Calculated properties

With DFT-r2SCAN, we obtain for TaNb2Mo2 (Cmcm) a maximum ρλ over the transport axes of 9.89 ×10⁻¹⁶ Ω m².
With DFT-r2SCAN, we obtain for orthorhombic YNi5Ge2 (Immm) a maximum ρλ over the transport axes of 20.9 ×10⁻¹⁶ Ω m².
Calculations on tetragonal Hf2Ti4In2N (I4/mmm) with DFT-r2SCAN yield a maximum ρλ over the transport axes of 31.1 ×10⁻¹⁶ Ω m².
Calculations on monoclinic TaMo10 (C2/m) with DFT-r2SCAN yield a maximum ρλ over the transport axes of 9.15 ×10⁻¹⁶ Ω m².
Calculations on MgAgSn2 (P4/mmm) with DFT-r2SCAN yield a maximum ρλ over the transport axes of 11.4 ×10⁻¹⁶ Ω m².
With DFT-r2SCAN, we obtain for hexagonal LaMgZn2 (P6_3/mmc) a maximum ρλ over the transport axes of 42.6 ×10⁻¹⁶ Ω m².
With DFT-r2SCAN, we obtain for orthorhombic TiTaNb (Fmm2) a maximum ρλ over the transport axes of 9.89 ×10⁻¹⁶ Ω m².
Calculations on tetragonal PaPdP2 (I4/mmm) with DFT-r2SCAN yield a maximum ρλ over the transport axes of 202 ×10⁻¹⁶ Ω m².